Task: estimate the DFT-r2SCAN result for c-BN(001) contacted by Ta$_3$Sb.
Answer: specific interfacial energy 3.43 J m-2

Q: What does GFN1-xTB (tight binding) give for trigonal SnW$_2$NbS$_8$ (space group P3m1) (remark: doubtful: it relaxed to a cell whose proportions differ from the given one's by over 8%)?
A: The DOS near E$_F$ (about ±0.4 eV) is 0.331 states/eV per atom.

Q: What does DFT-r2SCAN give for tetragonal AlMg$_3$La$_4$ (space group P4/mmm)?
A: The aluminum electric field gradient (V$_{zz}$) is -1.29 ×10²¹ V/m², the η$_Q$(Al) is 0.00, the absolute value of eQV_zz/h at the aluminum nucleus is 4.57 MHz and the frequency of the uppermost Al NQR line is 1.37 MHz.

Task: estimate the DFT-PBEsol result for triclinic VFeSb$_2$O$_8$F$_2$ (space group P$\bar{1}$) (fixed FeVP$_2$O$_8$F$_2$ cell).
Answer: magnetization M 0.21 μ_B/atom

Q: What does DFT-PBEsol give for tetragonal TiV$_4$C$_4$ (space group I4/m)?
A: The calculated E$_g$ is 0.00 eV.

Task: estimate the DFT-r2SCAN result for tetragonal GaInAg$_2$Te$_4$ (space group I$\bar{4}$).
Answer: density ρ 5.84 g/cm^3, energy relative to competing phases 2 meV/atom and cohesive energy per atom 2.86 eV atom⁻¹

Q: What does r2SCAN shifted to the HSE06 gap give for AuIrS2 (space group P63/mmc)?
A: The calculated blueshift of the absorption onset from the bandgap is 0.35 eV, the E$_{onset}$ (direct absorption, α = 10/μm) is 2.45 eV, the α at 589 nm (direct transitions only) is 0.00 per μm and the ideal solar conversion efficiency of a 0.5 micron thick PV cell without phonon-assisted absorption is 11.7 %.

Q: What does DFT-HSE06 give for Va$_\text{Hg}$ in cinnabar-type HgTe (remark: further charges may be stable)?
A: The (2+/0) defect level above the top of the valence band is 0.07 eV, the (2+/0) defect level below the bottom of the conduction band is 0.88 eV, the (0/2-) defect level above the top of the valence band is 0.37 eV and the (0/2-) defect level below the bottom of the conduction band is 0.59 eV.

Task: estimate the DFT-HSE06 result for Tl2PrNdS4 (space group P2/m) (remark: 4f levels left out).
Answer: calculated minimum direct energy gap 2.24 eV, calculated electronic band gap E$_g$ with SOC included 2.12 eV and calculated minimum direct band gap with spin-orbit coupling 2.23 eV

Task: estimate the r2SCAN+rVV10 with HSE06 band edges result for Fm-3m NaBr(100) on Fd-3m Si(110), fit 2.
Answer: hole barrier from NaBr into Si -2.96 eV and electron barrier from Si into NaBr 1.26 eV

Q: What does DFT-r2SCAN give for orthorhombic ordered Sn$_{0.25}$Si$_{0.75}$ (space group Cmcm) ((100) in-plane biaxial strain of -2.25%)?
A: The DOS near E$_F$ (about ±0.2 eV) is 0.155 states/eV per atom and the average of the two in-plane principal stresses (tension taken as positive) is -2.837 GPa.

Task: estimate the r2SCAN+rVV10 result for hexagonal InKS$_2$ (space group P6$_3$/mmc).
Answer: magnetization M 0.00 μ_B/atom

Q: What does r2SCAN+U give for cubic IrCu$_6$O$_8$Cl (space group Fm$\bar{3}$m)?
A: The absolute value of eQV_zz/h at the oxygen nucleus is 3.57 MHz, the frequency of the uppermost O NQR line is 1.06 MHz, the chlorine electric field gradient (V$_{zz}$) is -0.092 ×10²¹ V/m², the η$_Q$(Cl) is 0.00, the absolute value of eQV_zz/h at the chlorine nucleus is 0.182 MHz and the frequency of the uppermost Cl NQR line is 0.091 MHz.

Q: What does DFT-r2SCAN give for hexagonal Al$_{12}$Ru$_4$Dy$_3$ (space group P6$_3$/mmc)?
A: The μ_Dy (excl. 4f moments) is 0.05 μ_B.

Task: estimate the HSE06 with spin–orbit coupling result for monoclinic Pd$_2$Ni$_2$TiZr$_2$As$_4$ (space group Pm).
Answer: undoped conductivity-to-relaxation-time ratio in the third most conductive principal direction at 300 K 9.4 ×10¹⁸ per Ω m s, undoped conductivity-to-relaxation-time ratio in the third most conductive principal direction at 600 K 11 ×10¹⁸ per Ω m s and undoped conductivity-to-relaxation-time ratio in the third most conductive principal direction at 900 K 13 ×10¹⁸ per Ω m s

Task: estimate the HSE06 with spin–orbit coupling result for electrons in rhombohedral WTe$_2$ (space group R3m).
Answer: Seebeck coefficient (1e+18 cm⁻³ doping, 600 K) -634 uV/K, Seebeck coefficient (1e+19 cm⁻³ doping, 600 K) -438 uV/K, Seebeck coefficient (1e+20 cm⁻³ doping, 600 K) -251 uV/K and Seebeck coefficient (1e+21 cm⁻³ doping, 600 K) -99 uV/K

Task: estimate the r2SCAN with spin–orbit coupling result for BaYCuSeS2 (space group Cmcm).
Answer: intrinsic S$_{aa}$(900 K) -348 uV/K and intrinsic Seebeck coefficient along the b axis at 900 K -632 uV/K

Q: What does the study of doping limits (r2SCAN, against HSE06's band edges) give for brannerite-type V$_2$ZnO$_6$?
A: The p-type pinning energy relative to the VBM is 1.77 eV and the n-type doping limit (E$_{CBM}$ − E$_F$) is 0.70 eV.

Task: estimate the DFT-r2SCAN result for BiScGeO5 (space group C2/c).
Answer: volume 13.3 Å^3/atom

Q: What does DD-r2SCANH give for P substituting for O (next to 1 W) in WO3 (space group P63/mcm) (1 in 18)?
A: The calculated electronic gap between occupied and empty levels is 1.555 eV, the net spin magnetisation per cell is 1 μ_B and the maximum atom-resolved spin moment is 0.362 μ_B.

Q: What does r2SCAN+rVV10 give for monoclinic PuAcCs$_2$S$_4$ (space group P2/m)?
A: The calculated minimum direct energy gap is 0.81 eV and the calculated electronic band gap E$_g$ with SOC included is 0.59 eV.

Q: What does DFT-r2SCAN give for hexagonal Sn$_4$Mn$_6$ScGe$_2$ (space group P6/mmm) (remark: metallic, and in good metals electrons carry most of the heat)?
A: The B/G is 1.26, the longitudinal wave velocity is 4.50 km/s, the transverse elastic wave velocity v$_t$ is 2.79 km/s, the mean sound velocity v$_m$ is 3.08 km/s, the θ$_{Debye}$ is 354 K and the amorphous limit of the lattice thermal conductivity is 0.84 W/mK.

Q: What does DFT-r2SCAN give for La2InSn2 (space group P4/mbm)?
A: The volume is 30.5 Å^3/atom.

Q: What does DFT-HSE06 give for an In$_\text{Ge}$-Li$_\text{i}$ pair in Ge?
A: The binding energy E$_b$ (energy released on pairing) for E$_F$ at the VBM is 0.38 eV, the binding energy E$_b$ (energy released on pairing) for E$_F$ at midgap is 0.38 eV, the binding energy E$_b$ (energy released on pairing) for E$_F$ at the CBM is 0.38 eV and the binding energy E$_b$ (energy released on pairing) for neutral defects is 1.13 eV.

Q: What does DFT-r2SCAN give for monoclinic Ca$_4$LiF$_{10}$ (space group C2/m)?
A: The energy above the hull (EAH) is 34 meV/atom, the cohesive energy per atom is 5.03 eV atom⁻¹ and the density ρ is 3.12 g/cm^3.

Q: What does HSE06 with spin–orbit coupling give for electrons in cubic Ag$_2$Li$_3$Ge$_3$ (space group Pn$\bar{3}$m)?
A: The Seebeck coefficient (1e+18 cm⁻³ doping, 900 K) is -17 uV/K, the Seebeck coefficient (1e+19 cm⁻³ doping, 900 K) is -17 uV/K, the Seebeck coefficient (1e+20 cm⁻³ doping, 900 K) is -19 uV/K and the Seebeck coefficient (1e+21 cm⁻³ doping, 900 K) is -33 uV/K.

Q: What does DFT-r2SCAN give for trigonal Sn$_2$Ti$_6$O (space group P$\bar{3}$m1)?
A: The elastic shear modulus is 29.9 GPa, the E-modulus is 83.3 GPa, the ν is 0.39, the density ρ is 6.20 g/cm^3, the bulk modulus B is 132 GPa and the Ranganathan–Ostoja-Starzewski anisotropy index is 17.

Q: What does DFT-PBEsol give for the (100) surface of VRh (space group Cmmm) (17.3 Å film)?
A: The DOS near E$_F$ (about ±0.2 eV) is 1.148 states/eV per atom.

Q: What does r2SCAN+rVV10 give for cubic RuO$_4$?
A: The splitting of the top two valence bands is 0.00 eV.

Q: What does DFT-r2SCAN give for cubic RuCo$_3$ (space group Pm$\bar{3}$m)?
A: The magnetization M is 1.80 μ_B/atom.

Q: What does DFT-r2SCAN give for tetragonal Cu$_2$Pd$_5$Nb (space group I4/mmm)?
A: The CIELAB lightness L* is 83, the CIELAB a* is -1, the CIELAB yellow-blue coordinate b* is 0.00 and the chroma in the CIE L*a*b* colour space is 1.

Q: What does DFT-r2SCAN give for PdPt3As (space group Cmcm)?
A: The real part of the relative permittivity at 633 nm is -5.2 and the imaginary part of the dielectric constant at a wavelength of 633 nm is 18.